First-principles data

When Sn₂Ge₉Si in P3m1 is calculated with SevenNet-0 (machine-learned potential), the softest optical mode frequency at q = 0 (negative if unstable) is 17.51 1/cm. When Ga₃P₂As in I4̄m2 (-3% biaxial strain parallel to (001), zero out-of-plane strain) is calculated with GFN1-xTB (tight binding), the softest optical mode frequency at q = 0 (negative if unstable) is 63.77 1/cm. When Zr3MoPd2Si3 in Amm2 is calculated with GGA-PBEsol, the softest optical mode frequency at q = 0 (negative if unstable) is 116.1 1/cm. We ran PET-OMat-S (machine-learned potential) on Zr3MoPt2Si3 in Amm2 and found that its softest optical mode frequency at q = 0 (negative if unstable) is 79.83 1/cm.